DFT results

Compound & Space group & Theory & Heat of formation [eV/atom] \\
\hline
La3PtGa3 & Imm2, no. 44 & r2SCAN & -0.83 \\